1. Ba3WO6 (#88), temperature: 300: Boltzmann equation in r2SCAN+U κ_l,avg (300 K, phonon BTE, r2SCAN+U) 0.85 W/(m K), minimum over directions of the lattice thermal conductivity κ_l at room temperature from Boltzmann transport using r2SCAN with a Hubbard U correction 0.77 W/(m K), r2SCAN+U Boltzmann-transport phonon thermal conductivity anisotropy factor (highest/lowest direction) at room temperature 1.16, mode-averaged phonon linewidth normalized by frequency at room temperature in r2SCAN with a Hubbard U correction 5.8 %, off-diagonal share of the phonon thermal conductivity at room temperature (Hubbard-corrected r2SCAN) 60 %
2. Cd2Ni3O8 (#12), temperature: 300: Boltzmann equation in r2SCAN+U+rVV10 κ_l,avg (300 K, phonon BTE, r2SCAN+U) 13.44 W/(m K), minimum over directions of the lattice thermal conductivity κ_l at room temperature from Boltzmann transport using r2SCAN with a Hubbard U correction 11.55 W/(m K), r2SCAN+U Boltzmann-transport phonon thermal conductivity anisotropy factor (highest/lowest direction) at room temperature 1.36, mean phonon Γ/ω at room temperature (r2SCAN+U BTE) 0.83 %, κ_C/(κ_P + κ_C) at room temperature (r2SCAN+U phonon BTE) 1.61 %